Computed values

optB88-vdW gives Ni2OSBr2 (#25) a volume of the unit cell (Z = 1) of 110.1 Å³ and a volume per atom of 18.35 Å³.